DFT results

At the r²SCAN level, YZrRh2 in P4/mmm shows an Y-site Vzz of -4.78 ×10²¹ V/m², an electric field gradient asymmetry η at the yttrium nucleus of 0.00, a Zr-site Vzz of 0.54 ×10²¹ V/m², an electric field gradient asymmetry η at the zirconium nucleus of 0.00, an absolute value of the nuclear quadrupole coupling constant of zirconium of 2.30 MHz and a highest ν_NQR(Zr) of 0.690 MHz.

According to GGA-PBEsol, tetragonal ZnTiN2 (zinc titanium nitride) in I-42d, tetragonal has a hole conductivity effective mass (directional harmonic mean) of 0.926 m₀, a GH of 57.82 GPa, a Young's modulus (Voigt–Reuss–Hill average) of 156.0 GPa, an elastic stiffness coefficient c11 of 219.2 GPa and an elastic stiffness coefficient c12 of 140.8 GPa.

At the r²SCAN+rVV10 shifted to the HSE06 gap level, triclinic C16H16CuN2O5 in P-1, triclinic shows a direct absorption onset at α = 1 μm⁻¹ of 3.83 eV, a computed excess of the optical onset over the energy gap of 0.03 eV, a direct absorption onset at α = 10 μm⁻¹ of 5.39 eV, an α_dir(589 nm) of 0.00 per μm and an ideal solar cell efficiency for a 0.5 μm thick absorber with direct absorption only of 0.1 %.

According to r²SCAN, monoclinic SrVHTeO6 in P2_1/c, monoclinic (remark: without LO-TO splitting) has a top zone-centre optical mode of 3176 cm^-1.

At the r²SCAN+rVV10 level, Ti(10-11)/InGa3N4(010) [wurtzite (11-20)] shows a minimum atom–atom distance between film and substrate of 1.97 Å and an interface dipole Δ of 0.193 eV.

According to r²SCAN, zincblende MgSe in F-43m, cubic has a Fröhlich coupling constant αh of 1.9 and a Fröhlich α for electrons of 0.71.

At the r²SCAN level, monoclinic LiBa2Fe2N3 (lithium barium iron nitride) in C2/c, monoclinic shows a one-dimensional rms displacement of Li atoms at 298 K of 0.125 Å, a one-dimensional rms displacement of Ba atoms at 298 K of 0.095 Å, a one-dimensional rms displacement of Fe atoms at 298 K of 0.086 Å and a one-dimensional rms displacement of N atoms at 298 K of 0.102 Å.

At the r²SCAN+rVV10 level, HfSiS(001)/Ge(100) shows a minimum atom–atom distance between film and substrate of 2.56 Å and an interface dipole Δ of 0.316 eV.